Formula & Symmetry & Method & States at the Fermi level [per eV per atom] \\
\hline
Sr2Ni3AuSb4 & P-4m2, tetragonal & r2SCAN & 0.44 \\
La2Pt3AgGa4 & P-4m2 & r2SCAN & 0.59 \\